DFT results

| formula | space group | case | functional | remark | binding energy of one added Ne atom [eV] | volume that one added Ne atom takes up [Å³] |
|---|---|---|---|---|---|---|
| Ca1 Cu4 P2 | #136 | interstitial neon atom (Ne(i)) | r2SCAN | in a cell of 28 atoms | -3.55 | 34.0 |